According to r²SCAN, PaTcSiH2 in Cmcm has an electrons per atom (filled shells, Si 3p) of 2.5, a band centre from the Fermi level (filled shells, Si 3p) of -3.34 eV, an electrons per atom (filled shells, H 1s) of 0.9 and a band centre from the Fermi level (filled shells, H 1s) of -6.18 eV.
At the r²SCAN level, a dilute solid solution of cobalt in Zr3AlN in Cmcm (remark: it replaces Al) shows a heat of solution at saturation of 0.64 eV, a change of volume of -4.9 Å³ per solute atom and a solute moment of 1.6 μB.
At the r2SCAN+rVV10 level, non-crystalline Hf0.6Al0.15Zr0.13Y0.12O1.86 (remark: a learned potential made the glass) shows a density of 7.732 g/cm³, a Young's modulus of 144.124 GPa, a mean coordination of the cations of 6.171, a mean bond length of 2.110 Å and a formation energy of -3.672 eV/atom.
According to r2SCAN+U, LiCo2TeO6 in P1 has a hole mass (at 13° from [110]) of 4.9 m_e, a hole mass (at 4° from [1−10]) of 6.8 m_e and a hole mass (at 12° from the normal to the ab plane) of 9.3 m_e.
At the SevenNet-l3i5+D3(BJ) (machine-learned potential) level, a Br dopant on a Te site in ordered ZnSe0.75Te0.25 in Pmm2 (substituted fraction x = 1/4) shows a substitution energy of -0.5 eV.
At the r²SCAN level, Y4PdAg3 in Pmm2 (remark: metallic, and in good metals electrons carry most of the heat) shows a bulk over shear modulus of 4.63, a longitudinal sound speed of 3.70 km/s, a transverse sound speed of 1.52 km/s, a mean sound speed of 1.72 km/s, a Debye temperature of 177 K and a minimum lattice thermal conductivity of 0.45 W/(m K).
At the r²SCAN level, Hf2NiRh5 in Pbam shows an absorption of a small sphere in water (400 to 700 nm) of 11 μm²/μm³ and an absorption of a small sphere in water (700 to 1350 nm) of 4.2 μm²/μm³.
According to r2SCAN+U, La2NiRuO6 in P2_1/c has a percent change of axes for 1 percent of volume (a) of 0.16, a percent change of axes for 1 percent of volume (b) of 0.56 and a percent change of axes for 1 percent of volume (c) of 0.19.